compound & space group & case & functional & remark & formation energy with the Fermi level at midgap [eV] \\
\hline
dehydroxylated pyrophyllite (Al2Si4O11) & P-1 & P on Si's site, site 2i at 0.23 0.51 0.7, in the growth that favours it most & r2SCAN+rVV10 with HSE06 band edges & - & 1.30 \\
Bi2Mo3O12 & P21/c & Cl on O's site, site 4e at 0.38 0.21 0.43, in the growth that favours it most & r2SCAN with HSE06 band edges & further charges may be stable & 0.41 \\
Hf3N4 & C2/m & interstitial Hf, in the growth that favours it most & r2SCAN with HSE06 band edges & further charges may be stable & -2.48 \\
Si$_{2}$Se$_{3}$S & Cm & N dopant on a Se site, at (0.37, 0, 0.09) on Wyckoff site 2a, growth optimized to form this defect & r2SCAN+rVV10 with HSE06 band edges & further charges may be stable & 2.27 \\